Computed values

At the DFT-r2SCAN level, LaAu4Cd2 (I4/mmm) shows an E above hull of 0.0 meV per atom, a cohesive energy per atom of 3.42 eV/atom, a density of states at the Fermi level of 0.41 per eV per atom, a Sommerfeld constant without mass enhancement of 6.79 mJ/(mol K²), a mass density of 13.13 g cm⁻³ and a formation energy E_f calculated with spin–orbit coupling (SOC) of -0.598 eV/atom.
According to DFT-r2SCAN, Ti4AuAsN2 (P-6m2) has an E above hull of 80 meV per atom, a cohesive energy per atom of 5.63 eV/atom, a density of states at the Fermi level of 0.40 per eV per atom, a Sommerfeld constant without mass enhancement of 7.52 mJ/(mol K²), a mass density of 7.79 g cm⁻³ and a formation energy E_f calculated with spin–orbit coupling (SOC) of -1.317 eV/atom.
According to DFT-r2SCAN, Sc4PdGa3 (Pmm2) has an E above hull of 22 meV per atom, a cohesive energy per atom of 4.31 eV/atom, a density of states at the Fermi level of 0.60 per eV per atom, a Sommerfeld constant without mass enhancement of 11.28 mJ/(mol K²) and a mass density of 5.33 g cm⁻³.
According to DFT-r2SCAN, SrLaAuSi3 (Fmmm) has an E above hull of 36 meV per atom, a cohesive energy per atom of 4.62 eV/atom, a density of states at the Fermi level of 0.43 per eV per atom, a Sommerfeld constant without mass enhancement of 6.12 mJ/(mol K²), a mass density of 6.10 g cm⁻³ and a formation energy E_f calculated with spin–orbit coupling (SOC) of -0.778 eV/atom.
At the DFT-r2SCAN level, LaMnPN (P4/nmm) shows an E above hull of 20 meV per atom, a cohesive energy per atom of 5.07 eV/atom, a density of states at the Fermi level of 0.12 per eV per atom, a Sommerfeld constant without mass enhancement of 1.16 mJ/(mol K²) and a mass density of 6.62 g cm⁻³.
According to r2SCAN+rVV10, La4SbTe2S (P2/m) has an E above hull of 38 meV per atom, a cohesive energy per atom of 5.38 eV/atom, a density of states at the Fermi level of 0.49 per eV per atom, a Sommerfeld constant without mass enhancement of 9.20 mJ/(mol K²), a mass density of 6.28 g cm⁻³ and a formation energy E_f calculated with spin–orbit coupling (SOC) of -1.903 eV/atom.
At the DFT-r2SCAN level, CaPt3Al6 (P21/m) shows an E above hull of 67 meV per atom, a cohesive energy per atom of 4.98 eV/atom, a density of states at the Fermi level of 0.28 per eV per atom, a Sommerfeld constant without mass enhancement of 6.5 mJ/(mol K²), a mass density of 7.46 g cm⁻³ and a formation energy E_f calculated with spin–orbit coupling (SOC) of -0.907 eV/atom.
At the r2SCAN+rVV10 level, Y2SnTe (R-3m) shows an E above hull of 12 meV per atom, a cohesive energy per atom of 4.95 eV/atom, a density of states at the Fermi level of 0.16 per eV per atom, a Sommerfeld constant without mass enhancement of 1.52 mJ/(mol K²), a mass density of 5.90 g cm⁻³ and a formation energy E_f calculated with spin–orbit coupling (SOC) of -1.287 eV/atom.
At the DFT-r2SCAN level, PaRu2Au (P4/mmm) shows an E above hull of 0.0 meV per atom, a cohesive energy per atom of 6.06 eV/atom, a density of states at the Fermi level of 0.73 per eV per atom, a Sommerfeld constant without mass enhancement of 6.92 mJ/(mol K²), a mass density of 15.27 g cm⁻³ and a formation energy E_f calculated with spin–orbit coupling (SOC) of -0.504 eV/atom.
According to DFT-r2SCAN, TbCo2In (Pmma) has an E above hull of 16 meV per atom, a density of states at the Fermi level of 0.57 per eV per atom, a Sommerfeld constant without mass enhancement of 5.36 mJ/(mol K²), a mass density of 8.96 g cm⁻³ and a total moment (4f moments not included) of 0.00 μB per formula unit.
According to DFT-r2SCAN, LaRhAl (Pnma) has an E above hull of 17 meV per atom, a cohesive energy per atom of 5.17 eV/atom, a density of states at the Fermi level of 0.57 per eV per atom, a Sommerfeld constant without mass enhancement of 4.05 mJ/(mol K²) and a mass density of 7.10 g cm⁻³.
At the DFT-r2SCAN level, Ag2Au5Al2 (C2/m) shows an E above hull of 32 meV per atom, a cohesive energy per atom of 3.55 eV/atom, a density of states at the Fermi level of 0.28 per eV per atom, a Sommerfeld constant without mass enhancement of 5.85 mJ/(mol K²), a mass density of 13.39 g cm⁻³ and a formation energy E_f calculated with spin–orbit coupling (SOC) of -0.218 eV/atom.
At the DFT-r2SCAN level, CoNiGe2 (Pmc21) shows an E above hull of 4 meV per atom, a cohesive energy per atom of 4.46 eV/atom, a density of states at the Fermi level of 0.23 per eV per atom, a Sommerfeld constant without mass enhancement of 2.16 mJ/(mol K²) and a mass density of 8.33 g cm⁻³.
At the DFT-r2SCAN level, FeIr3Al4 (I4/mmm) shows an E above hull of 7 meV per atom, a cohesive energy per atom of 5.91 eV/atom, a density of states at the Fermi level of 0.17 per eV per atom, a Sommerfeld constant without mass enhancement of 3.12 mJ/(mol K²), a mass density of 11.88 g cm⁻³ and a formation energy E_f calculated with spin–orbit coupling (SOC) of -0.844 eV/atom.
At the DFT-r2SCAN level, La3Zn4Al2 (C2/m) shows an E above hull of 32 meV per atom, a cohesive energy per atom of 3.19 eV/atom, a density of states at the Fermi level of 0.56 per eV per atom, a Sommerfeld constant without mass enhancement of 11.79 mJ/(mol K²) and a mass density of 5.73 g cm⁻³.
According to DFT-r2SCAN, HfRu5Ga4 (P4/mmm) has an E above hull of 55 meV per atom, a cohesive energy per atom of 5.35 eV/atom, a density of states at the Fermi level of 0.65 per eV per atom, a Sommerfeld constant without mass enhancement of 15.3 mJ/(mol K²), a mass density of 11.26 g cm⁻³ and a formation energy E_f calculated with spin–orbit coupling (SOC) of -0.433 eV/atom.